DFT results

C8H12CdN6S4 [P21/c, monoclinic] was studied in HSE06, where its calculated band gap Eg equals 4.9 eV.